DFT results

r²SCAN shifted to the HSE06 gap gives NaLi2CuS2 in Ibam a direct absorption onset at α = 1 μm⁻¹ of 3.99 eV, a calculated offset of the absorption onset above the band gap of 0.51 eV, a direct absorption onset at α = 10 μm⁻¹ of 4.40 eV, an α_direct at λ = 589 nm of 0.00 per μm and a limiting efficiency of a 0.5-micrometre-thick solar cell based on the direct absorption spectrum of 0.2 %.
r²SCAN shifted to the HSE06 gap predicts that MoO3 in Pna2_1 has a direct absorption onset at α = 1 μm⁻¹ of 3.52 eV, a calculated offset of the absorption onset above the band gap of 0.44 eV, a direct absorption onset at α = 10 μm⁻¹ of 3.89 eV, an α_direct at λ = 589 nm of 0.00 per μm and a limiting efficiency of a 0.5-micrometre-thick solar cell based on the direct absorption spectrum of 1.5 %.
r²SCAN shifted to the HSE06 gap gives LaYO3 in Imma a direct absorption onset at α = 1 μm⁻¹ of 5.68 eV, a calculated offset of the absorption onset above the band gap of 0.47 eV, a direct absorption onset at α = 10 μm⁻¹ of 5.97 eV, an α_direct at λ = 589 nm of 0.00 per μm and a limiting efficiency of a 0.5-micrometre-thick solar cell based on the direct absorption spectrum of 0.0 %.
r²SCAN shifted to the HSE06 gap predicts that Gd2Ge2O7 in P-1 has a direct absorption onset at α = 1 μm⁻¹ of 5.61 eV, a calculated offset of the absorption onset above the band gap of 0.33 eV, a direct absorption onset at α = 10 μm⁻¹ of 6.28 eV, an α_direct at λ = 589 nm of 0.00 per μm and a limiting efficiency of a 0.5-micrometre-thick solar cell based on the direct absorption spectrum of 0.0 %.
r²SCAN shifted to the HSE06 gap with spin–orbit coupling gives matlockite-type PbBrF a direct absorption onset at α = 1 μm⁻¹ of 3.98 eV, a calculated offset of the absorption onset above the band gap of 0.79 eV, a direct absorption onset at α = 10 μm⁻¹ of 4.10 eV, an α_direct at λ = 589 nm of 0.00 per μm and a limiting efficiency of a 0.5-micrometre-thick solar cell based on the direct absorption spectrum of 0.2 %.
r²SCAN+rVV10 shifted to the HSE06 gap gives Na2CaI2Br2 in C2/m a direct absorption onset at α = 1 μm⁻¹ of 4.44 eV, a calculated offset of the absorption onset above the band gap of 0.23 eV, a direct absorption onset at α = 10 μm⁻¹ of 5.25 eV, an α_direct at λ = 589 nm of 0.00 per μm and a limiting efficiency of a 0.5-micrometre-thick solar cell based on the direct absorption spectrum of 0.0 %.
r²SCAN shifted to the HSE06 gap predicts that NaLiCuF4 in Imma has a direct absorption onset at α = 1 μm⁻¹ of 5.36 eV, a calculated offset of the absorption onset above the band gap of 1.17 eV, a direct absorption onset at α = 10 μm⁻¹ of 5.41 eV, an α_direct at λ = 589 nm of 0.00 per μm and a limiting efficiency of a 0.5-micrometre-thick solar cell based on the direct absorption spectrum of 0.0 %.
r²SCAN+U shifted to the HSE06 gap predicts that NdMnO4 in I41/amd (remark: 4f levels left out) has a direct absorption onset at α = 1 μm⁻¹ of 3.34 eV, a calculated offset of the absorption onset above the band gap of 0.14 eV, a direct absorption onset at α = 10 μm⁻¹ of 3.37 eV, an α_direct at λ = 589 nm of 0.00 per μm and a limiting efficiency of a 0.5-micrometre-thick solar cell based on the direct absorption spectrum of 1.9 %.
r²SCAN+rVV10 shifted to the HSE06 gap predicts that Tl(NH3)2F in C2/c has a direct absorption onset at α = 1 μm⁻¹ of 4.36 eV, a calculated offset of the absorption onset above the band gap of 0.22 eV, a direct absorption onset at α = 10 μm⁻¹ of 4.84 eV, an α_direct at λ = 589 nm of 0.00 per μm and a limiting efficiency of a 0.5-micrometre-thick solar cell based on the direct absorption spectrum of 0.0 %.
r²SCAN+U shifted to the HSE06 gap gives CrSnTaO6 in P-31c a direct absorption onset at α = 1 μm⁻¹ of 4.24 eV, a calculated offset of the absorption onset above the band gap of 0.17 eV, a direct absorption onset at α = 10 μm⁻¹ of 4.93 eV, an α_direct at λ = 589 nm of 0.00 per μm and a limiting efficiency of a 0.5-micrometre-thick solar cell based on the direct absorption spectrum of 0.0 %.
r²SCAN shifted to the HSE06 gap predicts that ordered Ge0.5Si0.5O2 in P3_121 has a direct absorption onset at α = 1 μm⁻¹ of 7.38 eV, a calculated offset of the absorption onset above the band gap of 0.87 eV, a direct absorption onset at α = 10 μm⁻¹ of 7.70 eV, an α_direct at λ = 589 nm of 0.00 per μm and a limiting efficiency of a 0.5-micrometre-thick solar cell based on the direct absorption spectrum of 0.0 %.
r²SCAN shifted to the HSE06 gap gives LiEu(SO4)2 in P-4n2 a direct absorption onset at α = 1 μm⁻¹ of 2.81 eV, a calculated offset of the absorption onset above the band gap of 0.00 eV, a direct absorption onset at α = 10 μm⁻¹ of 2.96 eV, an α_direct at λ = 589 nm of 0.00 per μm and a limiting efficiency of a 0.5-micrometre-thick solar cell based on the direct absorption spectrum of 6.9 %.
r²SCAN+U shifted to the HSE06 gap gives CrVMoO7 in P-1 a direct absorption onset at α = 1 μm⁻¹ of 3.82 eV, a calculated offset of the absorption onset above the band gap of 0.06 eV, a direct absorption onset at α = 10 μm⁻¹ of 4.03 eV, an α_direct at λ = 589 nm of 0.00 per μm and a limiting efficiency of a 0.5-micrometre-thick solar cell based on the direct absorption spectrum of 0.2 %.
r²SCAN+U shifted to the HSE06 gap gives Na2CrF4 in P2_1/c a direct absorption onset at α = 1 μm⁻¹ of 3.96 eV, a calculated offset of the absorption onset above the band gap of 0.30 eV, a direct absorption onset at α = 10 μm⁻¹ of 8.91 eV, an α_direct at λ = 589 nm of 0.00 per μm and a limiting efficiency of a 0.5-micrometre-thick solar cell based on the direct absorption spectrum of 0.0 %.
r²SCAN shifted to the HSE06 gap gives NaAlH4 in Cmcm a direct absorption onset at α = 1 μm⁻¹ of 6.49 eV, a calculated offset of the absorption onset above the band gap of 0.46 eV, a direct absorption onset at α = 10 μm⁻¹ of 6.66 eV, an α_direct at λ = 589 nm of 0.00 per μm and a limiting efficiency of a 0.5-micrometre-thick solar cell based on the direct absorption spectrum of 0.0 %.
r²SCAN+rVV10 shifted to the HSE06 gap predicts that C2H10CeCl3O3 in P-1 has a direct absorption onset at α = 1 μm⁻¹ of 4.71 eV, a calculated offset of the absorption onset above the band gap of 0.04 eV, a direct absorption onset at α = 10 μm⁻¹ of 8.22 eV, an α_direct at λ = 589 nm of 0.00 per μm and a limiting efficiency of a 0.5-micrometre-thick solar cell based on the direct absorption spectrum of 0.0 %.